PET-OMat-S (machine-learned potential) predicts that TiNb5Co6 (Immm) has a unit-cell volume (24 atoms) of 338.4 Å³.

GGA-PBEsol gives CePt2Zn3 (P6/mmm) a unit-cell volume of 102.7 Å³ and a number of atoms in the cell of 6.